Computed values

1. Rb₆H₄Se (space group Cmcm, orthorhombic): r2SCAN+rVV10 electron occupation of the 4p subshell per rubidium atom 6.0, centre of gravity of the occupied Rb 4p states with respect to the top of the valence band -11.27 eV, electron occupation of the 1s subshell per hydrogen atom 1.6, centre of gravity of the occupied H 1s states with respect to the top of the valence band -1.24 eV, electron occupation of the 4p subshell per selenium atom 5.4, centre of gravity of the occupied Se 4p states with respect to the top of the valence band -0.59 eV
2. CdZnO2 (space group P-4m2): r2SCAN with spin–orbit coupling (remark: The undoped crystal's own electrons and holes change the coefficient by 10 μV/K or more up to 10¹⁹ per cm³ at 600 K and up to 10²⁰ at 900 K, and the second set's often at heavier doping and lower temperature too. Those values, of which some even have their sign reversed, hang on the gap, and on giving electrons and holes the same relaxation time. r2SCAN usually makes a gap too narrow. HSE06 gives these bands a gap of 1.44 eV) intrinsic carrier density at 300 K 7.5e+15 cm^-3, intrinsic carrier density at 600 K 8.5e+17 cm^-3, intrinsic carrier density at 900 K 5.5e+18 cm^-3
3. zinc aluminum tin nitride (Zn₃Al₂Sn₃N₈) (space group Pm, monoclinic), Pb on the Sn site (Pb_Sn) (site 1 of 3), substitution level 1/6: DFT (LDA) density of states N(E) averaged over approximately E_F ± 0.4 eV 0.145 states/eV per atom
4. barium gold phosphide (Ba₆Au₂P) (space group Pnnm, orthorhombic): DFT-r2SCAN Drude plasma frequency 1.47 eV, √⟨v_F²⟩ 2.25 ×10⁵ m/s, ρλ 55.3 ×10⁻¹⁶ Ω m², min. plasma freq. 1.25 eV, highest plasma frequency ω_p in any direction 1.71 eV, ρ × λ (best axis) 45.7 ×10⁻¹⁶ Ω m²
5. Ta(110) on Sr-ended SrZrO3(101) (orthorhombic perovskite structure): r2SCAN+rVV10 (remark: this method failed a lab check: a work of adhesion's change between two substrates) work of separation W_sep 1.43 J/m², adhesion work (no more than twice the surface energy of the metal) 1.43 J/m², equilibrium wetting angle θ_eq 120 deg
6. ZnCd₅SSe₅ (space group R3, rhombohedral): DFT-r2SCAN (remark: without LO-TO splitting) highest optical phonon frequency at Γ 269 cm⁻¹
7. amorphous 69.5SiO₂–22Al₂O₃–8.5CaO (mol%): DFT-r2SCAN (remark: a learned potential made the glass) static relative permittivity ε_r 5.605
8. Sr2AgIn (space group P21/m): DFT-r2SCAN CIELAB lightness L* 78, redness (a*) 3, CIELAB b* (+ yellow, − blue) 13, colour coordinate C* (CIELAB) 13
9. copper nickel rhodium oxide (CuNiRhO₄) (space group Imma, orthorhombic): r2SCAN+U degree of spin polarisation at the Fermi energy -100 %
10. copper indium aluminum oxide (Cu₂InAlO₄) (space group P2/m, monoclinic): vdW-DF-C09 formation energy per atom -1.7 eV atom⁻¹
11. BPBr₆ (space group Pnma, orthorhombic): r2SCAN+rVV10 shifted to the HSE06 gap refractive index for 589 nm light polarised parallel to the a-axis 2.04, refractive index n along [010] at λ = 589 nm 2.06, refractive index along the c axis at 589 nm 1.93
12. samarium aluminum germanide (SmAlGe) (space group I4₁md, tetragonal), electrons: r2SCAN with spin–orbit coupling (remark: The undoped crystal's own electrons and holes change the coefficient by 10 μV/K or more up to 10²⁰ per cm³ at 300 K, up to 10²⁰ at 600 K and up to 10²¹ at 900 K, and the second set's often at heavier doping and lower temperature too. Those values, of which some even have their sign reversed, hang on the overlap, and on giving electrons and holes the same relaxation time. r2SCAN can close a real gap. In the DFT code and without spin-orbit coupling, HSE06 gives these bands no gap) thermopower S with 1e+18 carriers/cm³ at 600 K 3 uV/K, thermopower S with 1e+19 carriers/cm³ at 600 K -1 uV/K, thermopower S with 1e+20 carriers/cm³ at 600 K -42 uV/K, thermopower S with 1e+21 carriers/cm³ at 600 K -92 uV/K
13. Re₂CrCaNa₂B₉P₁₅ (133) (space group Cm, monoclinic), nonmagnetic calculation: DFT-r2SCAN (remark: may be polar) specific surface energy 1.7 J/m²
14. Mn2Pd6Cu (space group P42/mnm): DFT-r2SCAN (remark: metallic, and in good metals electrons carry most of the heat) B/G ratio 2.89, longitudinal sound velocity 4.77 km s⁻¹, shear-wave speed c_s 2.32 km s⁻¹, mean sound velocity v_m 2.61 km s⁻¹, Debye temperature 318 K, κ_min 0.88 W/(m·K)
15. Pd2HfGa (space group Fm-3m), on the r2SCAN structure: RPA formation energy per atom -0.8 eV atom⁻¹
16. cubic potassium cadmium trifluoride, electrons: HSE06 with spin–orbit coupling thermopower S with 1e+18 carriers/cm³ at 900 K -539 uV/K, thermopower S with 1e+19 carriers/cm³ at 900 K -342 uV/K, thermopower S with 1e+20 carriers/cm³ at 900 K -159 uV/K